Computed values

When ilmenite-type magnesium metastannate in R$\bar{3}$, No. 148 is calculated with r2SCAN, the phonon free energy F$_{ph}$(50 K) is 71 meV/atom, the phonon free energy F$_{ph}$(100 K) is 70 meV/atom, the phonon free energy F$_{ph}$(200 K) is 64 meV/atom, the phonon free energy F$_{ph}$(298 K) is 50 meV/atom, the phonon free energy F$_{ph}$(600 K) is -26 meV/atom and the phonon free energy F$_{ph}$(1000 K) is -182 meV/atom.
When InGa4Sb5 in R3m is calculated with r2SCAN+rVV10, the phonon free energy F$_{ph}$(50 K) is 25 meV/atom, the phonon free energy F$_{ph}$(100 K) is 19 meV/atom, the phonon free energy F$_{ph}$(298 K) is -42 meV/atom, the phonon free energy F$_{ph}$(600 K) is -195 meV/atom and the phonon free energy F$_{ph}$(1000 K) is -458 meV/atom.